Calculated properties

Ti2NbPd [P4/mmm], (001) surface; r²SCAN; specific surface energy 1.9 J m-2
SnCd31Se24S8 [P1, no. 1], (210)-oriented surface; r²SCAN; specific surface energy 0.3 J m-2